Simulation summary

Calculations on NiCrO2 (C2/m) with DFT (r2SCAN) yield a cell volume of 171.8 Å³, a number of atoms in the cell of 16 and a volume per atom of 10.74 Å³.
Calculations on SrPtSi3 (I4mm, No. 107) with DFT-PBEsol yield a cell volume V of 181.6 Å³, a number of atoms in the cell of 10 and a volume per atom of 18.16 Å³.
Calculations on ZrCo5B2 (Immm, No. 71) with DFT (r2SCAN) yield a unit cell volume (16 atoms) of 169.4 Å³.
Calculations on WCoP (P-62m, No. 189) with MACE-MPA-0 (machine-learned potential) yield a volume of the conventional unit cell of 107.8 Å³ and a number of formula units Z of 3.
Calculations on In4AlN2As3 (R3m, No. 160) with r2SCAN+SOC yield a volume of the conventional unit cell (hexagonal axes, 30 atoms) of 650.6 Å³.
With r2SCAN+U, we obtain for MoPO4 (Cmcm, No. 63) a conventional cell volume (Z = 4) of 284.2 Å³.
Calculations on K2BrClF2 (I4mm, No. 107) with DFT-PBEsol yield a unit cell volume (Z = 2) of 271.7 Å³ and a volume per atom of 22.64 Å³.
With PET-OMAD-S (machine-learned potential), we obtain for Mg2Cd4Se5Te (Cm, No. 8) a volume of the unit cell of 684.8 Å³ and a number of atoms in the cell of 24.
With DFT-PBEsol, we obtain for MoPd2 (I4/mmm, No. 139) a cell volume (6 atoms) of 87.75 Å³ and a volume per atom of 14.62 Å³.
With DFT-PBEsol, we obtain for In2YAl3N6 (Cm) a cell volume (24 atoms) of 314.1 Å³.
With DFT-PBEsol, we obtain for CsOs2O6 (Fd-3m) a unit cell volume of 1034 Å³, a number of formula units Z of 8 and a volume per atom of 14.36 Å³.
With hybrid DFT (HSE06), we obtain for Pt2PbSn (Fdd2, No. 43) a cell volume of 1349 Å³ and a number of formula units Z of 16.
Calculations on Hf3V2C3N2 (I4/mmm, No. 139) with DFT (r2SCAN) yield a cell volume V (Z = 2) of 218.6 Å³.
With DFT (r2SCAN), we obtain for NbMnGe (P-62m, No. 189) a cell volume (9 atoms) of 138.5 Å³.
With DFT-PBE, we obtain for TaCoCuAl (P4mm, No. 99) a cell volume of 54.00 Å³, a number of atoms in the cell of 4 and a volume per atom of 13.50 Å³.
Calculations on TaZnAl2 (I-4m2, No. 119) with HISS yield a volume of the unit cell of 123.9 Å³ and a number of atoms in the cell of 8.
With revTPSS, we obtain for Zr4RuCu (P4/mmm) a unit-cell volume (Z = 1) of 113.2 Å³.
Calculations on pyrochlore Y2Ge2O7 (Fd-3m, No. 227) with PBE0 yield a unit cell volume of 968.0 Å³ and a number of formula units Z of 8.
With SevenNet-0 (machine-learned potential), we obtain for Sn2InAl3O8 (Cm, No. 8) a volume of the conventional unit cell of 388.3 Å³ and a number of formula units Z of 2.
With HSEsol, we obtain for calcite-type FeBO3 a cell volume (hexagonal axes) of 261.9 Å³, a number of formula units Z of 6 and a volume per atom of 8.730 Å³.
Calculations on ThNBr (P4/nmm, No. 129) with vdW-DF-cx yield a cell volume (6 atoms) of 124.0 Å³ and a volume per atom of 20.66 Å³.
With DFT (r2SCAN), we obtain for Na2CuP (Cmcm) a unit cell volume (16 atoms) of 308.6 Å³.
Calculations on ScAl5N6 (P3m1, No. 156) with PET-OMAD-S (machine-learned potential) yield a volume of the conventional unit cell of 132.6 Å³ and a number of atoms in the cell of 12.
Calculations on Rb2NaZrOF5 (I4mm, No. 107) with hybrid DFT (HSE06) yield a unit cell volume (Z = 2) of 338.9 Å³.